orthorhombic CoFeTa<sub>4</sub>O<sub>12</sub> (Cmmm) by r2SCAN+U -> magnetic moment 0.00 μB/atom
tetragonal Mn<sub>2</sub>CoInC (P4/mmm) by DFT-r2SCAN -> magnetic moment 1.54 μB/atom
triclinic C<sub>18</sub>H<sub>15</sub>Cl<sub>3</sub>CoN<sub>2</sub> (P-1) by r2SCAN+rVV10 -> magnetic moment 0.00 μB/atom
tetragonal Be<sub>2</sub>SiON<sub>2</sub> (I-4m2) by DFT-HSE06 -> magnetic moment 0.00 μB/atom
orthorhombic YMoC<sub>2</sub> (Pnma) by DFT-r2SCAN -> magnetic moment 0.00 μB/atom
triclinic Cu(NO<sub>3</sub>)<sub>2</sub>·6H<sub>2</sub>O (P-1) by r2SCAN+rVV10 -> magnetic moment 0.00 μB/atom
orthorhombic CsMnPaSe<sub>3</sub> (Cmcm) by r2SCAN+rVV10 -> magnetic moment 0.50 μB/atom
rhombohedral Ca<sub>6</sub>La<sub>14</sub>BeSn<sub>7</sub>O<sub>42</sub> (R3) by DFT-HSE06 -> magnetic moment 0.00 μB/atom
trigonal RbTlTcCl<sub>6</sub> (P-31c) by r2SCAN+rVV10 -> magnetic moment 0.00 μB/atom
triclinic Tl<sub>2</sub>GaTiCl<sub>6</sub> (P-1) by r2SCAN+U+rVV10 -> magnetic moment 0.10 μB/atom
rhombohedral V<sub>3</sub>O<sub>3</sub>(PO<sub>4</sub>) (R3m) by r2SCAN+U -> magnetic moment 0.55 μB/atom
cubic Ru<sub>2</sub>MnGa (Fm-3m), with the lattice vectors of Co<sub>2</sub>MnGa by DFT-PBEsol -> magnetic moment 0.54 μB/atom
monoclinic Sr<sub>3</sub>CuRhO<sub>6</sub> (C2/c) by DFT-r2SCAN -> magnetic moment 0.00 μB/atom
orthorhombic La<sub>2</sub>Co<sub>3</sub>Sn<sub>5</sub> (Ibam) by DFT-r2SCAN -> magnetic moment 0.00 μB/atom
CaAl4Ti5N10 (P3m1) by DFT-r2SCAN -> magnetic moment 0.00 μB/atom
orthorhombic Sc<sub>7</sub>Te (Cmcm) by DFT-r2SCAN -> magnetic moment 0.00 μB/atom